First-principles data

Formula, Symmetry, Theory, Result
NbNiB2, "Pnma, orthorhombic", r2SCAN, elastic constant (C11) 511 GPa; elastic constant (C12) 200 GPa; elastic constant (C13) 129 GPa; elastic constant (C22) 503 GPa; elastic constant (C23) 173 GPa; elastic constant (C33) 556 GPa
C8H10CdK2N2, C2/c, r2SCAN+rVV10, elastic constant (C44) 4.8 GPa; elastic constant (C55) 8.7 GPa; elastic constant (C66) 5.3 GPa; elastic constant (C15) 1.8 GPa; elastic constant (C25) 1.8 GPa; elastic constant (C35) 0.1 GPa